Computed values

## PtAg3 in Pm-3m, #221
r²SCAN results
electric field gradient (EFG) V_zz at platinum nuclei: 0.00 ×10²¹ V/m²
electric field gradient (EFG) V_zz at silver nuclei: 5.19 ×10²¹ V/m²
(V_xx − V_yy)/V_zz at the Ag site: 0.00

## Na2MnCl6 in R-3, #148
r2SCAN+U+rVV10 results
electric field gradient (EFG) V_zz at sodium nuclei: 0.44 ×10²¹ V/m²
(V_xx − V_yy)/V_zz at the Na site: 0.00
unsigned quadrupole coupling constant (QCC) of Na: 1.11 MHz
Na NQR frequency ν_NQR (highest line): 0.554 MHz
electric field gradient (EFG) V_zz at manganese nuclei: -0.039 ×10²¹ V/m²
(V_xx − V_yy)/V_zz at the Mn site: 0.00

## Ba2Ru3B5 in C2
r²SCAN results
electric field gradient (EFG) V_zz at barium nuclei: -22.4 ×10²¹ V/m²
(V_xx − V_yy)/V_zz at the Ba site: 0.22
unsigned quadrupole coupling constant (QCC) of Ba: 128 MHz
Ba NQR frequency ν_NQR (highest line): 64.6 MHz

## C10H10OS in P-1
r2SCAN+rVV10 results
electric field gradient (EFG) V_zz at oxygen nuclei: 17.0 ×10²¹ V/m²
(V_xx − V_yy)/V_zz at the O site: 0.70
unsigned quadrupole coupling constant (QCC) of O: 10.5 MHz
O NQR frequency ν_NQR (highest line): 2.92 MHz
electric field gradient (EFG) V_zz at sulfur nuclei: -28.4 ×10²¹ V/m²
(V_xx − V_yy)/V_zz at the S site: 0.56

## Ca2Au6GeSi in Pmmn
r²SCAN results
electric field gradient (EFG) V_zz at calcium nuclei: -1.21 ×10²¹ V/m²
(V_xx − V_yy)/V_zz at the Ca site: 0.24
unsigned quadrupole coupling constant (QCC) of Ca: 1.20 MHz
Ca NQR frequency ν_NQR (highest line): 0.255 MHz
electric field gradient (EFG) V_zz at germanium nuclei: 4.11 ×10²¹ V/m²

## Cs3Ca2I2Cl5 in I4/mmm, #139
r2SCAN+rVV10 results
electric field gradient (EFG) V_zz at calcium nuclei: 0.26 ×10²¹ V/m²
(V_xx − V_yy)/V_zz at the Ca site: 0.00
unsigned quadrupole coupling constant (QCC) of Ca: 0.257 MHz
Ca NQR frequency ν_NQR (highest line): 0.055 MHz
electric field gradient (EFG) V_zz at iodine nuclei: 7.08 ×10²¹ V/m²
(V_xx − V_yy)/V_zz at the I site: 0.00

## beta-trilithium tantalate in C2/c, #15
r²SCAN results
electric field gradient (EFG) V_zz at tantalum nuclei: 6.70 ×10²¹ V/m²
(V_xx − V_yy)/V_zz at the Ta site: 0.52
unsigned quadrupole coupling constant (QCC) of Ta: 513 MHz
Ta NQR frequency ν_NQR (highest line): 107 MHz

## Na4CoO3 in Cc, #9
r2SCAN+U results
electric field gradient (EFG) V_zz at cobalt nuclei: 3.32 ×10²¹ V/m²
(V_xx − V_yy)/V_zz at the Co site: 0.55
unsigned quadrupole coupling constant (QCC) of Co: 33.7 MHz
Co NQR frequency ν_NQR (highest line): 7.00 MHz

## Be2Ge2AsP3 in C2, #5
r²SCAN results
electric field gradient (EFG) V_zz at beryllium nuclei: 0.088 ×10²¹ V/m²
(V_xx − V_yy)/V_zz at the Be site: 0.35
unsigned quadrupole coupling constant (QCC) of Be: 0.112 MHz
Be NQR frequency ν_NQR (highest line): 0.057 MHz
electric field gradient (EFG) V_zz at germanium nuclei: -0.46 ×10²¹ V/m²
(V_xx − V_yy)/V_zz at the Ge site: 0.75

## Ba7Au2N2 in C2/m, #12
r²SCAN results
electric field gradient (EFG) V_zz at nitrogen nuclei: 0.84 ×10²¹ V/m²
(V_xx − V_yy)/V_zz at the N site: 0.29
unsigned quadrupole coupling constant (QCC) of N: 0.417 MHz
N NQR frequency ν_NQR (highest line): 0.343 MHz

## Na3Y3TcO8 in R-3m, #166
r²SCAN results
electric field gradient (EFG) V_zz at sodium nuclei: -0.63 ×10²¹ V/m²
(V_xx − V_yy)/V_zz at the Na site: 0.32
unsigned quadrupole coupling constant (QCC) of Na: 1.58 MHz
Na NQR frequency ν_NQR (highest line): 0.802 MHz
electric field gradient (EFG) V_zz at yttrium nuclei: 11.4 ×10²¹ V/m²
(V_xx − V_yy)/V_zz at the Y site: 0.10

## MgIrIn4 in Pmma
r²SCAN results
electric field gradient (EFG) V_zz at magnesium nuclei: -2.22 ×10²¹ V/m²
(V_xx − V_yy)/V_zz at the Mg site: 0.33
unsigned quadrupole coupling constant (QCC) of Mg: 10.7 MHz
Mg NQR frequency ν_NQR (highest line): 3.14 MHz

## Ag2Cu(SeO3)2 in C2/m
r2SCAN+U+rVV10 results
electric field gradient (EFG) V_zz at silver nuclei: -11.1 ×10²¹ V/m²
(V_xx − V_yy)/V_zz at the Ag site: 0.29
electric field gradient (EFG) V_zz at copper nuclei: -7.26 ×10²¹ V/m²
(V_xx − V_yy)/V_zz at the Cu site: 0.03
unsigned quadrupole coupling constant (QCC) of Cu: 38.6 MHz
Cu NQR frequency ν_NQR (highest line): 19.3 MHz

## Tl3CuBr9 in Cc
r2SCAN+U+rVV10 results
electric field gradient (EFG) V_zz at copper nuclei: -10.3 ×10²¹ V/m²
(V_xx − V_yy)/V_zz at the Cu site: 0.43
unsigned quadrupole coupling constant (QCC) of Cu: 54.9 MHz
Cu NQR frequency ν_NQR (highest line): 28.3 MHz

## Ti6Ga2Al in P-62m
r²SCAN results
electric field gradient (EFG) V_zz at gallium nuclei: 10.4 ×10²¹ V/m²
(V_xx − V_yy)/V_zz at the Ga site: 0.00
unsigned quadrupole coupling constant (QCC) of Ga: 43.2 MHz
Ga NQR frequency ν_NQR (highest line): 21.6 MHz
electric field gradient (EFG) V_zz at aluminum nuclei: 2.18 ×10²¹ V/m²
(V_xx − V_yy)/V_zz at the Al site: 0.00

## Ti5FeSb2 in I4/mcm, #140
r²SCAN results
electric field gradient (EFG) V_zz at iron nuclei: 0.07 ×10²¹ V/m²
(V_xx − V_yy)/V_zz at the Fe site: 0.00
electric field gradient (EFG) V_zz at antimony nuclei: 12.7 ×10²¹ V/m²
(V_xx − V_yy)/V_zz at the Sb site: 0.93
unsigned quadrupole coupling constant (QCC) of Sb: 167 MHz
Sb NQR frequency ν_NQR (highest line): 44.7 MHz